With r2SCAN + spin-orbit coupling, we obtain for Cu3PSSe3 [Cm, monoclinic] (remark: The undoped crystal's own electrons and holes change the coefficient by 10 μV/K or more up to 10¹⁹ per cm³ at 600 K and up to 10²⁰ at 900 K, and the second set's often at heavier doping and lower temperature too. Those values, of which some even have their sign reversed, hang on the gap, and on giving electrons and holes the same relaxation time. r2SCAN usually makes a gap too narrow. HSE06 gives these bands a gap of 1.10 eV) an intrinsic S at room temperature of -88 μV/K, an intrinsic S at 600 K of -44 μV/K and an intrinsic S at 900 K of -22 μV/K.
With Boltzmann equation in PET-MAD, on a structure that the potential relaxed and DFT didn't, we obtain for Cd2Mg3Sb12Zn [F222, orthorhombic] (temperature: 300) an average lattice thermal conductivity at room temperature from the Boltzmann transport equation with a machine-learned potential of 1.87 W m⁻¹ K⁻¹, an average isotopically pure lattice thermal conductivity at room temperature (BTE, machine-learning potential) of 1.89 W m⁻¹ K⁻¹, a mean frequency-normalised phonon linewidth at room temperature from MLIP-based Boltzmann transport of 1.61 %, a four-phonon scattering rate normalized to the total rate for heat-carrying phonons at room temperature (BTE with MLP force constants) of 12.1 % and a phonon mean free path at which the normalized cumulative κL reaches 0.5 (BTE with an MLFF, T = 300 K) of 43.6 nm.
Calculations on Hf3NPd [Cmcm, orthorhombic] with DFT (r2SCAN) yield a calculated band gap Eg of 0.0 eV.
Calculations on FeTh2S5 [C2/c] with DFT (r2SCAN) yield a max. atomic-sphere spin moment ms of 3.39 Bohr magnetons, an average spin splitting in the highest 1 eV of occupied states of 0.064 eV, a splitting between spin-up and spin-down bands averaged over the bottom 1 eV of empty states of 0.040 eV and an energy of the most stable non-altermagnetic spin configuration with respect to the most stable altermagnetic one of 4.1 meV per magnetic atom.